Compound; Symmetry; Case; Theory; Remark; Result
Ac2MnO5; Pnma, orthorhombic; temperature: 500; Boltzmann equation in r²SCAN; -; "mean relative phonon linewidth at 500 K (BTE, r2SCAN) 6.07 %; coherence fraction κ_C/(κ_P + κ_C) at 500 K from r2SCAN BTE calculations 41.45 %"
Ba2LaMoO6; C2/m, monoclinic; -; r²SCAN+U; -; "bulk-to-shear modulus ratio 3.09; compressional wave velocity 5.40 km/s; S-wave velocity V_S 2.57 km/s; Debye velocity 2.89 km/s; Debye temperature θ_D 341 K; κ_L,min 0.92 W/m-K"
cubic ZrOS; -; substitutional aluminum on the zirconium site (Al_Zr), in the growth that favours it most; r²SCAN with HSE06 band edges; further charges may be stable; defect formation energy with E_F halfway between the VBM and CBM 1.97 eV
LiBiS2; R-3m, rhombohedral; -; DD-r²SCANH; -; calculated E_g 2.21 eV
CaMn(SO4)2; C2/m, monoclinic; -; r²SCAN+U; -; "Mn quadrupolar coupling constant C_Q (absolute value) 27.1 MHz; position of the highest-frequency peak in the manganese NQR spectrum 7.90 MHz; V_zz at the S nucleus -0.82 ×10²¹ V/m²; η_Q(S) 0.96; S quadrupolar coupling constant C_Q (absolute value) 1.38 MHz; position of the highest-frequency peak in the sulfur NQR spectrum 0.789 MHz"
Cd2SnS4; I-42m; -; LDA; -; volume per atom 24.3 Å³ per atom
Cr2Rh3; I4/mmm, tetragonal; -; MS-PBEl; -; density of states within about 0.4 eV of the Fermi energy 0.968 states/eV per atom
ZrZnGa; F-43m, cubic; -; vdW-DF-cx; -; "density of states within about 0.2 eV of the Fermi energy 0.531 states/eV per atom; mean Fermi velocity ⟨v_F⟩ 4.841 10⁵ m/s"